compound  space group  system  functional  remark  result
HgZn3S3Se  P3m1  -  PBEsol  -  bulk elastic modulus 69 GPa
Sr32TaV7N32  P1  -  r2SCAN  -  bulk elastic modulus 68 GPa
Gd4O5  P-3m1  -  r2SCAN  -  ρ 7.87 g/cm3; decomposition energy (negative if stable) 53 meV/atom; E_coh per atom 6.76 eV/atom
BaTiPb2O6  P4mm  -  revTPSS  -  electron effective mass 0.23 mₑ
BaPb2SnS4  Imma  -  r²SCAN+rVV10  -  Sn 5s-band center vs. VBM (occupied states) -5.86 eV; Sn 5p orbital occupancy per atom 1.6; S 3p orbital occupancy per atom 4.9; S 3p-band center vs. VBM (occupied states) -2.71 eV
Li3Au3H4F2  Cm  -  PBEsol  without LO-TO splitting  highest Γ-point phonon frequency 2152 cm⁻¹
LaYAg2  P4/mmm  -  r2SCAN  -  net spin moment 0.00 μB/atom
In2MoO4(TeO3)2  P21/c  -  HSE06  -  calculated E_g^dir 3.99 eV; calculated band gap with SOC 3.91 eV; calculated smallest same-k valence-to-conduction gap with SOC 3.98 eV
Y4NiBi  P21/m  -  r2SCAN  -  calculated band gap with SOC 0.00 eV
Zr2PdH2  I4/mmm  -  r2SCAN  -  E_form -0.59 eV/atom
Mn7Sn(PO4)12  P1  -  HSE06  -  max. abs. magnetic moment per Mn atom (within atomic spheres) 2.65 μB; max. abs. magnetic moment per O atom (within atomic spheres) 0.36 μB
ScCu2O4  I41/a  same cell size and shape as GdCu2O4  PBEsol+SOC  -  net spin moment 0.11 μB/atom
RbK2CrCl6  P21/c  -  r²SCAN+U+rVV10  -  first-neighbor distance r(Cr–Cl) 2.36 Å; first-neighbor distance r(K–Cl) 3.07 Å; first-neighbor distance r(Rb–Cl) 3.13 Å
LiLaMg2Ge2  P-3m1  -  r2SCAN  -  Li-site V_zz -0.04 ×10²¹ V/m²; La-site V_zz -0.74 ×10²¹ V/m²; EFG asymmetry (La) 0.00; unsigned quadrupole coupling constant (QCC) of La 3.69 MHz; highest ν_NQR(La) 0.791 MHz; Mg-site V_zz 0.57 ×10²¹ V/m²
Sr2Cu2AlGaN2  P4mm  1:1 superlattice  HSE06  -  E_form -0.43 eV/atom
Hf3Mo3As2P  P-62m  -  r2SCAN  -  E_form -0.88 eV/atom